First-principles data

LiBa2CuAs2 (P-6m2), on the lattice of LiBa2CuP2
functional: N12
calculated minimum vertical band gap: 0.321 eV

tetragonal Ba2OTe (P4/nmm, No. 129)
functional: DD-RSH-CAM+SOC
calculated minimum vertical band gap: 2.957 eV
experimental value: optical gap 3.0 eV (approximate value)